formula; symmetry; functional; mean Bader basin volume (C) [Å³]; mean Bader basin volume (H) [Å³]; mean Bader basin volume (O) [Å³]; mean Bader basin volume (N) [Å³]; mean Bader basin volume (I) [Å³]
triclinic C11H18INO; P-1; r2SCAN+rVV10; 9.7; 5.9; 16.6; 8.6; 52.5